cubic lithium copper manganese selenide (LiCu3MnSe4) [P-43m, no. 215], neutral Mn(Li) center, cell size N_atoms = 36; PBEsol+DMFT; largest lasting magnetic moment of any d shell in the paramagnetic regime 4.025 Bohr magnetons; largest instantaneous d-electron local moment 4.120 Bohr magnetons
trigonal NbSn2Se3Te3 [P3m1, no. 156]; PBEsol+DMFT; largest lasting magnetic moment of any d shell in the paramagnetic regime 0.342 Bohr magnetons; largest instantaneous d-electron local moment 1.778 Bohr magnetons; quasiparticle mass enhancement 1/Z 1.171
monoclinic Cr2Rh3Pt4 intermetallic [C2/m, no. 12]; PBEsol+DMFT (remark: not the ground state); largest lasting magnetic moment of any d shell in the paramagnetic regime 2.732 Bohr magnetons; largest instantaneous d-electron local moment 3.243 Bohr magnetons
CoPdCuSn [P3m1], (11-20) surface, 3.9 Å film; PBEsol+DMFT; largest lasting magnetic moment of any d shell in the paramagnetic regime 1.782 Bohr magnetons; largest instantaneous d-electron local moment 1.911 Bohr magnetons
rhombohedral Hf2MnCo3 intermetallic [R-3m, no. 166]; PBEsol+DMFT; largest lasting magnetic moment of any d shell in the paramagnetic regime 1.753 Bohr magnetons; largest instantaneous d-electron local moment 2.542 Bohr magnetons
rhombohedral manganese aluminum titanium oxide (MnAl2TiO6) [R3, no. 146], +0.5% (0001) biaxial strain; PBEsol+DMFT (remark: not the ground state); largest lasting magnetic moment of any d shell in the paramagnetic regime 4.824 Bohr magnetons; largest instantaneous d-electron local moment 4.841 Bohr magnetons
tetragonal CaCoSn2 intermetallic [P4/nmm, no. 129], under 6 GPa pressure; PBEsol+DMFT; largest lasting magnetic moment of any d shell in the paramagnetic regime 0.267 Bohr magnetons; largest instantaneous d-electron local moment 1.401 Bohr magnetons; quasiparticle mass enhancement 1/Z 1.308
hexagonal ordered W0.25Mo0.75Se2 [P-6m2, no. 187]; PBEsol+DMFT; largest lasting magnetic moment of any d shell in the paramagnetic regime 0.066 Bohr magnetons; largest instantaneous d-electron local moment 1.755 Bohr magnetons
VSnS3Se [Ima2], +2% biaxial strain in the (001) plane, other dimensions held; PBEsol+DMFT; largest lasting magnetic moment of any d shell in the paramagnetic regime 0.811 Bohr magnetons; largest instantaneous d-electron local moment 1.910 Bohr magnetons; quasiparticle mass enhancement 1/Z 1.682
monoclinic H2V2O5 [C2/m, no. 12], +2.4% (001) biaxial strain; PBEsol+DMFT; largest lasting magnetic moment of any d shell in the paramagnetic regime 0.952 Bohr magnetons; largest instantaneous d-electron local moment 1.562 Bohr magnetons; quasiparticle mass enhancement 1/Z 5.582
hexagonal PtNi2Cu3 intermetallic [P-6m2, no. 187]; PBEsol+DMFT; largest lasting magnetic moment of any d shell in the paramagnetic regime 0.383 Bohr magnetons; largest instantaneous d-electron local moment 1.040 Bohr magnetons; quasiparticle mass enhancement 1/Z 2.113
monoclinic nickel gallium antimonide (Ni8Ga2Sb) [C2/m, no. 12]; PBEsol+DMFT; largest lasting magnetic moment of any d shell in the paramagnetic regime 0.109 Bohr magnetons; largest instantaneous d-electron local moment 0.998 Bohr magnetons; quasiparticle mass enhancement 1/Z 1.516
CaNiAgGe [P4/nmm], (100) surface, 3.9 Å film; PBEsol+DMFT; largest lasting magnetic moment of any d shell in the paramagnetic regime 0.042 Bohr magnetons; largest instantaneous d-electron local moment 0.978 Bohr magnetons; quasiparticle mass enhancement 1/Z 1.075
NiCuSn [I4mm], at 8 GPa; PBEsol+DMFT; largest lasting magnetic moment of any d shell in the paramagnetic regime 0.019 Bohr magnetons; largest instantaneous d-electron local moment 0.913 Bohr magnetons; quasiparticle mass enhancement 1/Z 1.120
cubic NbRhCo4 intermetallic [F-43m, no. 216], neutral Co(Rh) center, cell size N_atoms = 24; PBEsol+DMFT; largest lasting magnetic moment of any d shell in the paramagnetic regime 1.355 Bohr magnetons; largest instantaneous d-electron local moment 1.789 Bohr magnetons
tetragonal Mn3AsTe4 [I-42m, no. 121]; PBEsol+DMFT (remark: not the ground state); largest lasting magnetic moment of any d shell in the paramagnetic regime 4.131 Bohr magnetons; largest instantaneous d-electron local moment 4.186 Bohr magnetons
ZrTaCo4 [F-43m], Y substituting for Zr, 1 in 4; PBEsol+DMFT; largest lasting magnetic moment of any d shell in the paramagnetic regime 0.302 Bohr magnetons; largest instantaneous d-electron local moment 1.505 Bohr magnetons
orthorhombic lanthanum nickel antimonide (La2NiSb) [Pnma, no. 62]; PBEsol+DMFT; largest lasting magnetic moment of any d shell in the paramagnetic regime 0.063 Bohr magnetons; largest instantaneous d-electron local moment 1.024 Bohr magnetons; quasiparticle mass enhancement 1/Z 1.090
half-Heusler TaCoSn [F-43m]; PBEsol+DMFT; largest lasting magnetic moment of any d shell in the paramagnetic regime 0.000 Bohr magnetons; largest instantaneous d-electron local moment 1.379 Bohr magnetons
tetragonal CaLaRu2Sn2 intermetallic [P4mm, no. 99]; PBEsol+DMFT; largest lasting magnetic moment of any d shell in the paramagnetic regime 0.080 Bohr magnetons; largest instantaneous d-electron local moment 1.453 Bohr magnetons; quasiparticle mass enhancement 1/Z 1.080
cubic Pt7Ni intermetallic [Fm-3m, no. 225]; PBEsol+DMFT; largest lasting magnetic moment of any d shell in the paramagnetic regime 0.797 Bohr magnetons; largest instantaneous d-electron local moment 1.052 Bohr magnetons
monoclinic manganese iron silicide (MnFeSi) [Cm, no. 8]; PBEsol+DMFT; largest lasting magnetic moment of any d shell in the paramagnetic regime 2.314 Bohr magnetons; largest instantaneous d-electron local moment 2.747 Bohr magnetons
Mn2CoGe [F-43m], -2% biaxial strain in the (001) plane; PBEsol+DMFT; largest lasting magnetic moment of any d shell in the paramagnetic regime 3.312 Bohr magnetons; largest instantaneous d-electron local moment 3.520 Bohr magnetons
orthorhombic Fe7Co2Al3 intermetallic [Immm, no. 71]; PBEsol+DMFT; largest lasting magnetic moment of any d shell in the paramagnetic regime 2.142 Bohr magnetons; largest instantaneous d-electron local moment 2.499 Bohr magnetons